Computed values

compound	symmetry	method	remark	result
MnCrSnCl₆	Cc	r2SCAN+U+rVV10	-	net magnetic moment 0.00 μB per formula unit
CaAl₂Sb₂O₇	R32	r2SCAN	-	magnetic moment per formula unit 0.00 μB
Fe₇Pd	Im3̄m	HSEsol	-	magnetic moment 20.72 μB/formula unit
YSc2Sn	Cmcm	r2SCAN	-	net moment 0.00 μB/formula unit
SmIrIn	P6₃mc	r2SCAN	4f moments left out	net magnetic moment 0.00 μB per formula unit
Ra₂CoSi₂O₇	C2/c	r2SCAN+U	-	total spin moment 0.00 μB/formula unit
Na₂HgCd	Fm3̄m	r2SCAN	-	total magnetic moment 0.00 μB/formula unit
AgHgVO₄	Pnma	r2SCAN	-	total spin moment 0.00 μB per formula unit
ScCoSi2	Cmcm	r2SCAN	-	net magnetic moment 0.00 μB/formula unit
Tl₂Mn₂SnS₆	C2/m	r2SCAN	-	total spin moment 8.00 μB/formula unit
KPu₂Br₆	P3̄1m	r2SCAN+U	-	total magnetic moment per formula unit 11.00 μB
SrCaFeGeO6	P42/mmc	PBEsol+SOC	another spin order may be lower	total magnetic moment 3.79 μB per formula unit